Simulation summary

LaZnGa3 (space group I4mm) | r2SCAN | unit cell volume (Z = 2): 198.5 Å³ | volume per atom: 19.85 Å³